At the r²SCAN+rVV10 level, rocksalt indium monotelluride shows a unit cell volume of 237.2 Å³ and a number of formula units Z of 4.
At the r2SCAN level, pyrochlore Hg2Ni2OF6 shows a unit cell volume of 1107 Å³, a number of formula units Z of 8 and a volume per atom of 12.58 Å³.
According to PBEsol, BaSrIrBiO6 (P1, triclinic) has a unit-cell volume (10 atoms) of 145.8 Å³.
According to LDA, Cd2HgZnS4 (P-4m2, tetragonal) has a volume of the unit cell of 181.4 Å³, a number of formula units Z of 1 and a volume per atom of 22.67 Å³.
At the PBE level, W2GeSi3 (Amm2, orthorhombic) shows a cell volume of 169.2 Å³ and a number of formula units Z of 2.
At the PET-OMat-S (machine-learned potential) level, LaScPt2Ge2 (P-3m1, trigonal) shows a unit-cell volume (Z = 1) of 120.6 Å³ and a volume per atom of 20.09 Å³.
According to r2SCAN, Mn3Ni4Sn (R-3m) has a unit cell volume (hexagonal axes) of 313.9 Å³ and a number of formula units Z of 3.
At the PBEsol level, Al5As4Sb (I-4m2, tetragonal) shows a unit cell volume (20 atoms) of 480.5 Å³.
According to r2SCAN, SrGaGe (P63/mmc) has a unit cell volume of 298.8 Å³ and a number of atoms in the cell of 12.
According to r2SCAN, Cs2NaVO4 (P21/m, monoclinic) has a conventional cell volume of 310.0 Å³ and a number of atoms in the cell of 16.
According to r²SCAN+rVV10, Fr2KTlCl6 (Fm-3m, cubic) has a cell volume of 1338 Å³ and a number of atoms in the cell of 40.
At the r²SCAN+U level, Sr2FeRuO6 (C2/m, monoclinic) shows a cell volume V of 241.6 Å³, a number of atoms in the cell of 20 and a volume per atom of 12.08 Å³.